First-principles data

NiRh₃Y₂ (P6₃/mmc) / r²SCAN / Y local moment: -0.05 μ_B / Ni local moment: 0.55 μ_B / Rh local moment: 0.19 μ_B
iridarsenite (iridium diarsenide) / r²SCAN / bulk modulus: 168 GPa